FeB-type ThSi was studied in BEEF-vdW, with its ensemble's spread, where its E_form equals -0.69 eV atom⁻¹. Measurements on it find a formation enthalpy of -126 kJ/mol (298 K).
Within DFT-r2SCAN, ordered Ga0.875Al0.125P [F-43m] is found to have a Frohlich constant for electrons of 0.223, an electron polaron binding energy E_p of 11 meV, a polaronic electron mass of 0.35 mₑ, a hole Fröhlich parameter α_h of 0.231, a hole-polaron binding energy E_b of 12 meV and a m* (hole polaron) of 0.48 mₑ.
C14H14Cl2CuN2O2 [P-1] was studied in r2SCAN+rVV10, where its magnetization equals 0.033 T.
Rb3Ag3P2 [R-3m] was studied in TASK, where its calculated direct–fundamental bandgap difference (TASK) equals 0.00 eV.
Within DFT-r2SCAN, Ca4GaSn [C2/c] is found to have a Sn 5p orbital occupancy per atom of 4.4 and an occupied Sn 5p band centre relative to E_F of -1.73 eV.
Sc2Ge [P4/nmm] was studied in DFT-r2SCAN, where its magnetization equals 0.017 T and its spin polarisation at the Fermi level equals 12 %.
Within DFT-r2SCAN, CeN [Fm-3m] is found to have a real part of the relative permittivity at 633 nm of 6.3 and an ε″(633 nm) of 3.4.
AuRhS2 [P2/c] was studied in PET-OMat-S (machine-learned potential), where its lowest ω_opt(Γ) (< 0 if imaginary) equals 55.61 cm-1.